r2SCAN run on ScZrNS (R3m) finished: volume of the unit cell (hexagonal axes) = 176.6 Å³, number of atoms in the cell = 12, volume per atom = 14.72 Å³
rev-vdW-DF2 run on CuYTe2 (R3m) finished: volume of the unit cell (hexagonal axes) = 393.7 Å³, number of atoms in the cell = 12
PBE run on W2HfTiO8 (Pmmm) finished: volume of the unit cell (12 atoms) = 139.5 Å³
r2SCAN+U run on cesium potassium vanadium fluoride CsKVF7 (P21/m) finished: volume of the unit cell (Z = 2) = 353.6 Å³
r2SCAN+rVV10+SOC run on Ge2S3 (R-3m) finished: volume of the unit cell (hexagonal axes, 15 atoms) = 288.1 Å³
r2SCAN run on Ta4PtZn2 (P6/mmm) finished: volume of the unit cell (21 atoms) = 339.8 Å³, volume per atom = 16.18 Å³
PBEsol run on Pt-Co-Ru-Cu compound Pt4CoRuCu8 (P2/m) finished: volume of the unit cell = 178.3 Å³, number of atoms in the cell = 14, volume per atom = 12.74 Å³
r2SCAN run on SmNi2Sn2 (P4/nmm) finished: volume of the unit cell = 194.6 Å³, number of formula units Z = 2
optB88-vdW run on niobium silicide NbSi (Cmmm) finished: volume of the unit cell (4 atoms) = 64.67 Å³
r2SCAN+rVV10 run on Rb2W3O9(TeO3) (P31c) finished: volume of the unit cell (36 atoms) = 552.6 Å³, volume per atom = 15.35 Å³
HSEsol run on Ba2SbCl3 (Pnma) finished: volume of the unit cell (Z = 4) = 723.6 Å³
r2SCAN+rVV10 run on indium diiodide (Pnna) finished: volume of the unit cell (24 atoms) = 1013 Å³
HSE06 run on hexagonal YH3O3 finished: volume of the unit cell = 120.7 Å³, number of atoms in the cell = 14
PBE run on 2H-copper aluminum oxide finished: volume of the unit cell (8 atoms) = 82.09 Å³
SevenNet-0 (machine-learned potential) run on Cs2RuCl2Br4 (I4/mmm) (remark: doubtful: it relaxed to a cell whose proportions differ from the given one's by over 8%) finished: volume of the unit cell = 645.3 Å³, number of atoms in the cell = 18
rev-vdW-DF2 run on zirconium molybdate (P-3m1) finished: volume of the unit cell = 178.5 Å³, number of formula units Z = 1
HSE06 run on Rh2S3 (Pbcn) finished: volume of the unit cell = 309.0 Å³, number of formula units Z = 4
vdW-DF-cx run on silicon disulfide (P42/nmc) finished: volume of the unit cell (6 atoms) = 123.8 Å³, volume per atom = 20.63 Å³
AM05 run on rock-salt tin selenide finished: volume of the unit cell = 215.6 Å³, number of atoms in the cell = 8, volume per atom = 26.95 Å³
PBEsol run on bismuth barium niobium oxide BiBa2NbO6 (P4/mmm) finished: volume of the unit cell = 156.5 Å³, number of formula units Z = 1
EAM (force field) run on Zr-Ni compound Zr8Ni (I4/mmm) (remark: doubtful: it relaxed to a cell whose proportions differ from the given one's by over 8%) finished: volume of the unit cell = 389.9 Å³, number of formula units Z = 2, volume per atom = 21.66 Å³
rev-vdW-DF2 run on Hf2TiSe3Te3 (P3m1) finished: volume of the unit cell (9 atoms) = 236.8 Å³
PBEsol run on wurtzite magnesium telluride finished: volume of the unit cell (4 atoms) = 133.6 Å³
r2SCAN+rVV10 run on Mo7N13 (R3m) finished: volume of the unit cell (hexagonal axes) = 1134 Å³, number of formula units Z = 6
PET-OMat-S (machine-learned potential) run on calcium zinc silicide Ca2ZnSi (Fm-3m) finished: volume of the unit cell = 382.2 Å³, number of formula units Z = 4, volume per atom = 23.89 Å³
r2SCAN run on Li2SrGeO4 (I-42m) finished: volume of the unit cell (16 atoms) = 187.5 Å³, volume per atom = 11.72 Å³
r2SCAN+U run on beryllium chromium oxide BeCr2O7 (I41) finished: volume of the unit cell = 1086 Å³, number of formula units Z = 4
r2SCAN+U run on BaMgFeF7 (P21/c) finished: volume of the unit cell = 522.4 Å³, number of atoms in the cell = 40
r2SCAN run on AgAuS (P21/m) finished: volume of the unit cell = 137.1 Å³, number of atoms in the cell = 6
r2SCAN run on Y-Cu-Zn compound YCu11Zn (C2/m) finished: volume of the unit cell = 339.6 Å³, number of formula units Z = 2
HSE06 run on BaGa2B2O7 (Cmcm) finished: volume of the unit cell = 599.3 Å³, number of formula units Z = 4, volume per atom = 12.49 Å³
MEAM (force field) run on Ti-V compound TiV (P4/nmm) finished: volume of the unit cell = 63.54 Å³, number of formula units Z = 2